Simulation summary

Formula; Symmetry; Method; Result
K₂Ba₃Cu₂Sb₂S₁₀; C2/m, No. 12; r²SCAN+rVV10; "Cu quadrupolar coupling constant CQ (absolute value) 13.0 MHz; max. NQR freq. (Cu) 7.07 MHz; electric field gradient Vzz at Sb -26.8 ×10²¹ V/m²; Sb-site field-gradient asymmetry parameter 0.07; Sb quadrupolar coupling constant CQ (absolute value) 352 MHz; max. NQR freq. (Sb) 105 MHz"
Cs₂CaPuBr₆; Fm3̄m, No. 225; r²SCAN+U; "Ca quadrupolar coupling constant CQ (absolute value) 0.045 MHz; max. NQR freq. (Ca) 0.010 MHz; electric field gradient Vzz at Br 7.03 ×10²¹ V/m²; Br-site field-gradient asymmetry parameter 0.05; Br quadrupolar coupling constant CQ (absolute value) 52.5 MHz; max. NQR freq. (Br) 26.3 MHz"
RbKUCl₆; P3̄1c, No. 163; r²SCAN+U; "K quadrupolar coupling constant CQ (absolute value) 1.16 MHz; max. NQR freq. (K) 0.578 MHz; electric field gradient Vzz at Cl 4.10 ×10²¹ V/m²; Cl-site field-gradient asymmetry parameter 0.34; Cl quadrupolar coupling constant CQ (absolute value) 8.09 MHz; max. NQR freq. (Cl) 4.12 MHz"
Mg2NbRh5B2; P4/mbm; r2SCAN; "Nb quadrupolar coupling constant CQ (absolute value) 51.2 MHz; max. NQR freq. (Nb) 8.53 MHz; electric field gradient Vzz at B -0.18 ×10²¹ V/m²; B-site field-gradient asymmetry parameter 0.69; B quadrupolar coupling constant CQ (absolute value) 0.173 MHz; max. NQR freq. (B) 0.093 MHz"
Ce₂Ta₂O₇Cl₂; C2/m, No. 12; r²SCAN+U; "Cl quadrupolar coupling constant CQ (absolute value) 6.27 MHz; max. NQR freq. (Cl) 3.39 MHz"
CoMnO₃; C2/m, No. 12; r²SCAN+U; "Mn quadrupolar coupling constant CQ (absolute value) 32.6 MHz; max. NQR freq. (Mn) 9.29 MHz"
TaNb₆Ge; R3̄m, No. 166; r2SCAN; "Ge quadrupolar coupling constant CQ (absolute value) 9.27 MHz; max. NQR freq. (Ge) 1.54 MHz"
KCaZnF₆; Imma, No. 74; r2SCAN; "Ca quadrupolar coupling constant CQ (absolute value) 4.63 MHz; max. NQR freq. (Ca) 0.991 MHz; electric field gradient Vzz at Zn -8.02 ×10²¹ V/m²; Zn-site field-gradient asymmetry parameter 0.02; Zn quadrupolar coupling constant CQ (absolute value) 23.7 MHz; max. NQR freq. (Zn) 7.10 MHz"
ScCo2Ni4; I4/mmm; r2SCAN; "Co quadrupolar coupling constant CQ (absolute value) 36.1 MHz; max. NQR freq. (Co) 7.73 MHz; electric field gradient Vzz at Ni -2.98 ×10²¹ V/m²; Ni-site field-gradient asymmetry parameter 0.72; Ni quadrupolar coupling constant CQ (absolute value) 11.7 MHz; max. NQR freq. (Ni) 6.32 MHz"
TiNbSb; Pnma; r2SCAN; "Nb quadrupolar coupling constant CQ (absolute value) 46.6 MHz; max. NQR freq. (Nb) 7.43 MHz; electric field gradient Vzz at Sb 5.79 ×10²¹ V/m²; Sb-site field-gradient asymmetry parameter 0.88; Sb quadrupolar coupling constant CQ (absolute value) 76.0 MHz; max. NQR freq. (Sb) 20.5 MHz"
SrAu₄Ga; Cmcm, No. 63; r2SCAN; "Ga quadrupolar coupling constant CQ (absolute value) 24.3 MHz; max. NQR freq. (Ga) 12.9 MHz"
Hf₃Au₂In₃; P6̄2m, No. 189; r2SCAN; "In quadrupolar coupling constant CQ (absolute value) 167 MHz; max. NQR freq. (In) 26.0 MHz"
NaMnCl₃; R3̄, No. 148; r²SCAN+U; "Mn quadrupolar coupling constant CQ (absolute value) 2.25 MHz; max. NQR freq. (Mn) 0.676 MHz; electric field gradient Vzz at Cl -5.89 ×10²¹ V/m²; Cl-site field-gradient asymmetry parameter 0.40; Cl quadrupolar coupling constant CQ (absolute value) 11.6 MHz; max. NQR freq. (Cl) 5.97 MHz"
Mg₄N₂S; Cmcm, No. 63; r2SCAN; "S quadrupolar coupling constant CQ (absolute value) 5.87 MHz; max. NQR freq. (S) 2.93 MHz"
KTl₂BrF₂; P2₁/m, No. 11; r²SCAN+rVV10; "Br quadrupolar coupling constant CQ (absolute value) 49.6 MHz; max. NQR freq. (Br) 25.2 MHz; electric field gradient Vzz at F 4.37 ×10²¹ V/m²; F-site field-gradient asymmetry parameter 0.49"
NiCu; P6̄m2, No. 187; r2SCAN; "Cu quadrupolar coupling constant CQ (absolute value) 3.54 MHz; max. NQR freq. (Cu) 1.77 MHz"